Computed values

Task: estimate the DFT (r2SCAN) result for La2Zn7Ag [Amm2, no. 38].
Answer: volume of the unit cell (20 atoms) 396.2 Å³

Task: estimate the DFT-PBEsol result for CsPbH [P21/m].
Answer: unit cell volume 205.2 Å³, number of atoms in the cell 6 and volume per atom 34.21 Å³

Q: What does DFT (r2SCAN) give for Co14IrPt [P4/mmm, no. 123]?
A: The volume of the unit cell is 183.7 Å³ and the number of atoms in the cell is 16.

Task: estimate the r²SCAN-L result for Mo3W3Si2 [R32].
Answer: cell volume (hexagonal axes) 356.6 Å³, number of formula units Z 3 and volume per atom 14.86 Å³

Q: What does PET-OMat-S+D3(BJ) (machine-learned potential) give for Ba4SbBr5 [Immm, no. 71]?
A: The unit cell volume (20 atoms) is 836.5 Å³.

Task: estimate the DFT (r2SCAN) result for NaAg2AlCl6 [R3, no. 146].
Answer: volume of the conventional unit cell (hexagonal axes, Z = 3) 671.5 Å³ and volume per atom 22.38 Å³

Task: estimate the PET-MAD-S 1.6 (machine-learned potential) result for CsRbAu2F8 [Imm2, no. 44].
Answer: cell volume 426.2 Å³, number of formula units Z 2 and volume per atom 17.76 Å³

Q: What does PET-OMat-S (machine-learned potential) give for Ce2NiSi3 [P-6m2, no. 187]?
A: The unit-cell volume (6 atoms) is 115.1 Å³.

Task: estimate the r²SCAN+rVV10 result for Ta2Cr2O11 [R-3m, no. 166].
Answer: conventional cell volume (hexagonal axes, Z = 3) 629.4 Å³

Task: estimate the DFT (r2SCAN) result for Hf5ZrN6 [C2/m, no. 12].
Answer: cell volume V 280.1 Å³, number of atoms in the cell 24 and volume per atom 11.67 Å³

Q: What does BLYP give for Li2CuVS4 [P-42m, no. 111]?
A: The conventional cell volume is 205.1 Å³ and the number of formula units Z is 1.

Task: estimate the DFT-PBEsol result for NaCl-type InSb.
Answer: volume of the conventional unit cell (Z = 4) 219.2 Å³

Q: What does r²SCAN+rVV10 give for CuZn(OH)2F2 [Fdd2, no. 43]?
A: The conventional cell volume (Z = 8) is 559.4 Å³.

Task: estimate the DFT-PBE result for RuPdNiSi6 [I4mm, no. 107].
Answer: cell volume (Z = 2) 268.4 Å³

Task: estimate the DFT (r2SCAN) result for RbHg2ScTe4 [I222, no. 23].
Answer: unit cell volume (16 atoms) 639.9 Å³

Task: estimate the DFT (r2SCAN) result for K2ZnPdF6 [Fm-3m, no. 225].
Answer: cell volume (Z = 4) 577.6 Å³

Q: What does DFT-PBE give for In4AsN3 [P-43m, no. 215]?
A: The unit cell volume is 150.8 Å³ and the number of atoms in the cell is 8.

Task: estimate the PET-OMat-S (machine-learned potential) result for SrMg2InGe [I4mm, no. 107].
Answer: cell volume (Z = 2) 261.1 Å³ and volume per atom 26.11 Å³

Task: estimate the DFT (r2SCAN) result for NbC [P-6m2].
Answer: unit cell volume (Z = 1) 23.30 Å³

Q: What does DFT-PBE give for NbSiC2 [P6_3mc, no. 186]?
A: The unit-cell volume (8 atoms) is 99.64 Å³.

Q: What does DFT (r2SCAN) give for TlGaTe2 [C2, no. 5]?
A: The unit cell volume is 2220 Å³, the number of formula units Z is 16 and the volume per atom is 34.68 Å³.

Task: estimate the PBE+D3 result for WZ InAs.
Answer: cell volume V 114.8 Å³ and number of atoms in the cell 4

Task: estimate the PET-MAD-S 1.6 (machine-learned potential) result for WMo2 [Fmmm].
Answer: unit cell volume (Z = 4) 190.5 Å³

Task: estimate the DFT-PBE result for NbW5IrPt [Pmm2, no. 25].
Answer: unit cell volume (Z = 1) 128.8 Å³ and volume per atom 16.10 Å³